[PET-OMat-S (machine-learned potential)] ZnMnTe2 (zinc manganese telluride) [R3m, No. 160] (remark: not the ground state): cell volume V (hexagonal axes, Z = 3) = 370.4 Å³, volume per atom = 30.86 Å³
[DFT-PBE] IrO2 (iridium oxide) [Pa-3, No. 205]: cell volume V = 119.0 Å³, number of formula units Z = 4